Simulation summary

Formula; Symmetry; Functional; Result
AuSn; Pnma; DFT-PBEsol; lowest q = 0 optical phonon frequency ν_opt (minus sign if imaginary) 42.76 cm^-1
In₄AlP₄Sb; R3m; GFN1-xTB (tight binding); lowest q = 0 optical phonon frequency ν_opt (minus sign if imaginary) -28.67 cm^-1
RbK2AgF6; P21/c; DFT-r2SCAN; magnetization M 0.2 Bohr magnetons per atom
CsCdAlSb₂; Cmme; r2SCAN+rVV10; "energy above the ground-state hull 60 meV atom⁻¹; cohesive energy Ec 2.64 eV atom⁻¹; volumetric mass density 4.83 g cm⁻³; ΔEf with SOC -0.355 eV atom⁻¹"